Crystal	Space group	System	Method	Result
AuI(001) on top of Rb₂S₅(001)	-	-	r2SCAN+rVV10	separation work 0.21 J/m^2; minimum distance across the interface d_min 3.56 Å; interfacial dipole shift 0.05 eV
Au₂In₅La₄	P2/m, monoclinic	-	r²SCAN	mean Bader basin volume V_Bader of La 24.2 Å^3; mean Bader basin volume V_Bader of Au 27.6 Å^3; mean Bader basin volume V_Bader of In 31.5 Å^3
Ge	-	(Sn_Ge–Ga_Ge) defect complex	r²SCAN	energy of the lowest-lying structure found with net charge -1 and pair distance 4.01 Å, referenced to the closest pair -0.08 eV; energy of the lowest-lying structure found with net charge -1 and pair distance 4.71 Å, referenced to the closest pair -0.10 eV; energy of the lowest-lying structure found with net charge -1 and pair distance 5.68 Å, referenced to the closest pair -0.09 eV
Fe₃GaTe₂	P6₃/mmc, hexagonal	-	GGA-PBEsol	bulk modulus B0 50 GPa
Cl₅O₆Si₂Sm₃	C2/m, monoclinic	-	r²SCAN	44 component of the elastic stiffness tensor in Voigt notation 14.0 GPa; 55 component of the elastic stiffness tensor in Voigt notation 40.6 GPa; 66 component of the elastic stiffness tensor in Voigt notation 17.0 GPa; 15 component of the elastic stiffness tensor in Voigt notation -2.5 GPa; 25 component of the elastic stiffness tensor in Voigt notation -3.2 GPa; 35 component of the elastic stiffness tensor in Voigt notation -0.1 GPa
Ag₅Hf	P4/mmm, tetragonal	-	r²SCAN	softest optical mode frequency at q = 0 (negative if unstable) 53.74 cm⁻¹
AlGa₆Y	P4/mmm, tetragonal	-	r²SCAN	interband ε2 at 0.5 eV 149; interband ε2 at 0.75 eV 141; interband ε2 at 1 eV 92; interband ε2 at 1.25 eV 63; interband ε2 at 1.5 eV 62; interband ε2 at 2 eV 33
AsGa₃In₃Sb₅	Cm, monoclinic	neutral Gaᵢ, 36-atom cell	GGA-PBEsol	DOS near EF (about ±0.4 eV) 0.148 states/eV per atom
BiLi₂LuTe₄	P2/m, monoclinic	-	GGA-PBEsol	softest optical mode frequency at q = 0 (negative if unstable) 29.60 cm⁻¹; mean clamped-ion dielectric constant 12.26; n_avg (long-wavelength limit, mean over directions) 3.501
CsN₂O₆	C2/c, monoclinic	-	HSE06	computed smallest direct band-gap energy Eg,dir 0.24 eV
MgO	-	N_O, in the growth that favours it most	r2SCAN with HSE06 band edges	defect formation energy of the +2 charge state for EF at the valence band edge 0.22 eV; defect formation energy of the -1 charge state for EF at the valence band edge 4.46 eV
Au₄CaSn	F4̄3m, cubic	-	r²SCAN	bulk modulus B0 101 GPa